Computed values

## SmRh3 [P63/mmc]
DFT (r2SCAN) results
unscreened plasma frequency: 3.71 eV
root-mean-square Fermi velocity: 3.42 ×10⁵ m/s
bulk resistivity × electron mean free path: 13.2 ×10⁻¹⁶ Ω m²
smallest intraband plasma frequency: 3.27 eV
maximum Drude plasma frequency: 3.92 eV
ρλ product along the best axis: 12.1 ×10⁻¹⁶ Ω m²

## BaMn3FeF11 [P63]
DFT (r2SCAN) results
maximum local magnetic moment: 4.21 μ_B
saturation magnetisation μ_0M_s: 0.52 T
energy of the lowest non-ferromagnetic order relative to the ferromagnetic state: -68 meV per magnetic atom

## Ti2Co3In [P-3m1]
DFT (r2SCAN) results
incompressibility: 159 GPa

## CsY(SO4)2 [P-3]
DFT (r2SCAN) results
effective mass of electrons: 1.90 mₑ

## Ir4PtAl5 [P4/mmm]
DFT (r2SCAN) results
density of states at the Fermi level with spin-orbit coupling: 0.17 per eV per atom
cohesion energy calculated with SO coupling: 5.86 eV/atom

## Sr2YGaS5 [Cmc21]
hybrid DFT (HSE06) results
high-frequency dielectric constant: 4.97
n: 2.23
optical anisotropy Δn: 0.080
optical reflectivity at photon energies below Eg: 0.145
electronic contribution to the polarizability: 29.4 Å³ per formula unit

## Sc4PSe3 [Pm-3m], +1% biaxial strain in the (111) plane
DFT (r2SCAN) results
lowest zone-center optical phonon frequency (negative if imaginary): 80.97 cm⁻¹

## C14H18F2N6O6 [P-1]
r²SCAN+rVV10 results
C45: -10.2 GPa
C46: -5.2 GPa
C56: 5.2 GPa

## Sr3SeO6 [R-3]
DFT (r2SCAN) results
E_form: -2.3 eV/atom

## MnGeTeO6 [P312]
r²SCAN+U results
size of the Ge NMR quadrupolar coupling CQ: 9.82 MHz
maximum germanium nuclear quadrupole resonance (NQR) frequency: 1.64 MHz
Vzz at the Te nucleus: 4.36 ×10²¹ V/m²
EFG asymmetry (Te): 0.00
Vzz at the O nucleus: -11.2 ×10²¹ V/m²
EFG asymmetry (O): 0.75

## SrNiSi3 [I4mm]
DFT (r2SCAN) results
unscreened Drude ħω_p: 4.85 eV
minimum unscreened plasma energy over polarizations: 3.74 eV
position of the lowest plasmon resonance: 15.67 eV
absorptance averaged over the solar spectrum in the opaque limit: 42 %
visible light transmittance of a 10 nm film: 26 %
hyperbolic window width: 0.00 eV

## Lu2FeB6 [Pbam]
DFT (r2SCAN) results
DOS at the Fermi level: 0.14 per eV per atom